Calculated properties

Task: estimate the optB88-vdW result for zincochromite (ZnCr2O4).
Answer: unit cell volume (Z = 8) 583.0 Å³

Q: What does PBEsol give for Si3C (P63mc)?
A: The unit cell volume (8 atoms) is 116.4 Å³.

Task: estimate the LDA result for trigonal ZrMoN2 (P-3m1).
Answer: unit cell volume (Z = 1) 42.92 Å³

Q: What does PBEsol give for Au5Pd2Zn (I4/mmm)?
A: The unit cell volume (16 atoms) is 255.0 Å³.

Task: estimate the PBEsol result for trigonal InAuNiSn (P3m1).
Answer: unit cell volume 76.79 Å³ and number of formula units Z 1

Q: What does HSE06 give for Sr2Be2O3Te (R32)?
A: The unit cell volume (hexagonal axes) is 451.9 Å³ and the number of atoms in the cell is 24.

Q: What does PBEsol give for rhombohedral La3FeBi (R3m)?
A: The unit cell volume (hexagonal axes, 15 atoms) is 420.3 Å³ and the volume per atom is 28.02 Å³.

Q: What does PET-OMat-S (machine-learned potential) give for cubic WRu (Pm-3m)?
A: The unit cell volume (Z = 1) is 30.38 Å³.

Q: What does r2SCAN+rVV10 give for tetragonal Li2CdZnBi2 (P-4m2)?
A: The unit cell volume is 147.4 Å³ and the number of formula units Z is 1.

Q: What does HSE06 give for Cr2SiO4 (Fddd)?
A: The unit cell volume (Z = 8) is 623.8 Å³ and the volume per atom is 11.14 Å³.

Task: estimate the SevenNet-0 (machine-learned potential) result for tetragonal Pb2HfZrO6 (P4/mmm).
Answer: unit cell volume 146.3 Å³ and number of formula units Z 1

Q: What does rVV10 give for monoclinic SrPb2O2I2 (C2/m)?
A: The unit cell volume is 404.2 Å³ and the number of formula units Z is 2.

Task: estimate the r2SCAN result for orthorhombic CaPtSi (Pnma).
Answer: unit cell volume (12 atoms) 223.6 Å³

Task: estimate the r2SCAN result for hexagonal Ti10Ga3Sb3 (P-62m).
Answer: unit cell volume 280.6 Å³ and number of formula units Z 1

Task: estimate the r2SCAN result for Cs3LiMoWO8 (P3m1).
Answer: unit cell volume 288.9 Å³, number of formula units Z 1 and volume per atom 20.63 Å³

Task: estimate the HSE06 result for triclinic LiLu2SbO6 (P1).
Answer: unit cell volume 261.4 Å³ and number of formula units Z 2

Task: estimate the r2SCAN+D4 result for CdAsO2Cl (P21/m).
Answer: unit cell volume 166.9 Å³, number of formula units Z 2 and volume per atom 16.69 Å³

Q: What does EAM (force field) give for orthorhombic TiCu3 (Pmmn)?
A: The unit cell volume (Z = 2) is 106.1 Å³.

Q: What does PBE give for orthorhombic MgCo2O3 (Imm2) (remark: not the ground state)?
A: The unit cell volume (Z = 2) is 142.8 Å³.

Q: What does PBEsol give for tetragonal Ba2WO4 (I4/mmm)?
A: The unit cell volume is 212.2 Å³ and the number of atoms in the cell is 14.

Q: What does r2SCAN+rVV10 give for RbBaP (Pbcn)?
A: The unit cell volume (24 atoms) is 840.7 Å³.

Task: estimate the optB88-vdW result for W2MoO9 (P-3m1).
Answer: unit cell volume (12 atoms) 168.6 Å³ and volume per atom 14.05 Å³

Q: What does B1WC give for tetragonal MgAg2GeSe4 (I-4)?
A: The unit cell volume is 400.8 Å³ and the number of atoms in the cell is 16.

Task: estimate the PBEsol result for B11 TiAg (P4/nmm).
Answer: unit cell volume 66.46 Å³, number of atoms in the cell 4 and volume per atom 16.61 Å³

Q: What does PBEsol give for D022 TiAl3 (I4/mmm)?
A: The unit cell volume is 124.6 Å³, the number of atoms in the cell is 8 and the volume per atom is 15.57 Å³.

Q: What does r2SCAN give for orthorhombic ZrRh (Cmcm)?
A: The unit cell volume is 289.1 Å³ and the number of atoms in the cell is 16.

Task: estimate the r2SCAN result for cubic Os4AlSi3 (Im-3m).
Answer: unit cell volume 204.2 Å³ and number of atoms in the cell 16

Q: What does r2SCAN give for AuGaTe2 (C2/m)?
A: The unit cell volume (8 atoms) is 194.7 Å³.

Q: What does PET-OMat-S (machine-learned potential) give for triclinic TlInSn2Bi2 (P1)?
A: The unit cell volume (Z = 4) is 727.3 Å³.

Task: estimate the r2SCAN+U result for FeO (I41/acd).
Answer: unit cell volume 385.3 Å³ and number of atoms in the cell 32

Task: estimate the PBEsol result for BaAg2O2 (I41/amd).
Answer: unit cell volume 360.1 Å³, number of formula units Z 4 and volume per atom 18.01 Å³

Q: What does r2SCAN give for tetragonal Sr2CaTi3O9 (P4/mmm)?
A: The unit cell volume (15 atoms) is 176.4 Å³ and the volume per atom is 11.76 Å³.